Computed values

cubic magnesium silicide (Fm-3m, cubic), Mg 2p level, reference: magnesium, in space group 194
functional: r2SCAN
binding energy relative to the valence band maximum: 49.92 eV
core-level shift: 0.42 eV
initial-state contribution to the binding energy shift: -0.19 eV
relaxation contribution to the binding energy shift: 0.61 eV

tetragonal zinc cyanamide (I-42d, tetragonal), N 1s level
functional: HSE06
binding energy relative to the valence band maximum: 395.84 eV

cubic ordered In0.25Ga0.75Sb (P-43m, cubic), In 3d level, reference: indium, in space group 139
functional: r2SCAN
binding energy relative to the valence band maximum: 444.09 eV
core-level shift: 0.19 eV
initial-state contribution to the binding energy shift: -0.15 eV
relaxation contribution to the binding energy shift: 0.35 eV

tetragonal AgBaSeF (P4/nmm, tetragonal), Ba 3d level, reference: barium, in space group 229
functional: r2SCAN
binding energy relative to the valence band maximum: 779.85 eV
core-level shift: -0.65 eV
initial-state contribution to the binding energy shift: -2.35 eV
relaxation contribution to the binding energy shift: 1.70 eV

wurtzite-derived Mg2PN3, N 1s level
functional: HSE06
binding energy relative to the valence band maximum: 394.91 eV

tetragonal Ti4Sr3BaO12 (I4mm, tetragonal), O 1s level
functional: HSE06
binding energy relative to the valence band maximum: 526.41 eV

Ba7SrTi8O24 (I4mm), Ba 3d5/2 core level
functional: HSE06
binding energy relative to the valence band maximum: 772.56 eV

Pb7SnTe8 (Fm-3m), Pb 4f7/2 core level
functional: HSE06
binding energy relative to the valence band maximum: 136.18 eV

pyrochlore bismuth stannate, Sn 3d5/2 level
functional: HSE06
binding energy relative to the valence band maximum: 481.05 eV

monoclinic vanadium dioxide (P2_1/c, monoclinic), V 2p3/2 level
functional: r2SCAN+U
binding energy relative to the valence band maximum: 515.75 eV

In2AsP (I-42d), In 3d5/2 core level
functional: HSE06
binding energy relative to the valence band maximum: 441.19 eV

hexagonal ordered W0.875Mo0.125Se2 (P-6m2, hexagonal), Se 3d5/2 level
functional: HSE06
binding energy relative to the valence band maximum: 53.46 eV

1T-hafnium diselenide (P-3m1, trigonal), Hf 4f level, reference: hafnium, in space group 194
functional: r2SCAN
binding energy relative to the valence band maximum: 15.70 eV
core-level shift: 1.50 eV
initial-state contribution to the binding energy shift: 0.74 eV
relaxation contribution to the binding energy shift: 0.77 eV

orthorhombic Ba3P4 (Fdd2, orthorhombic), P 2p level, reference: CoP, in space group 62
functional: r2SCAN
binding energy relative to the valence band maximum: 127.96 eV
core-level shift: -1.54 eV
initial-state contribution to the binding energy shift: -1.98 eV
relaxation contribution to the binding energy shift: 0.44 eV

tetragonal In2Ba3O6 (I4/mmm, tetragonal), O 1s level
functional: HSE06
binding energy relative to the valence band maximum: 526.47 eV

tetragonal FeSr2O3Br (P4/nmm, tetragonal), Sr 3d5/2 level
functional: r2SCAN+U
binding energy relative to the valence band maximum: 132.10 eV

monoclinic In4Bi2S9 (P2_1/m, monoclinic), S 2p3/2 level
functional: HSE06
binding energy relative to the valence band maximum: 159.74 eV

cubic ordered In0.125Ga0.875Sb (F-43m, cubic), In 3d level, reference: indium, in space group 139
functional: r2SCAN
binding energy relative to the valence band maximum: 444.09 eV
core-level shift: 0.19 eV
initial-state contribution to the binding energy shift: -0.18 eV
relaxation contribution to the binding energy shift: 0.37 eV

wurtzite-derived Mg2SbN3, Sb 3d5/2 level
functional: HSE06
binding energy relative to the valence band maximum: 525.27 eV

wolframite-type scandium tantalate, Ta 4f level, reference: tantalum, in space group 229
functional: r2SCAN
binding energy relative to the valence band maximum: 23.35 eV
core-level shift: 1.75 eV
initial-state contribution to the binding energy shift: -0.16 eV
relaxation contribution to the binding energy shift: 1.91 eV

beta-tantalum oxynitride, Ta 4f7/2 level
functional: HSE06
binding energy relative to the valence band maximum: 23.01 eV

monoclinic CdCu2SiSe2S2 (C2, monoclinic), S 2p3/2 level
functional: HSE06
binding energy relative to the valence band maximum: 161.48 eV

orthorhombic V3SrO7 (Pnma, orthorhombic), V 2p3/2 level
functional: r2SCAN+U
binding energy relative to the valence band maximum: 516.92 eV

orthorhombic magnesium orthovanadate (Cmce, orthorhombic), O 1s level, reference: IrO2, in space group 136
functional: r2SCAN
binding energy relative to the valence band maximum: 528.02 eV
core-level shift: -1.98 eV
initial-state contribution to the binding energy shift: -3.62 eV
relaxation contribution to the binding energy shift: 1.64 eV